Computed values

Calculations on Ba2Bi3 (Immm) with r2SCAN+rVV10 yield an average on-site harmonic force constant for barium of 51 N/m and an average on-site harmonic force constant for bismuth of 48 N/m.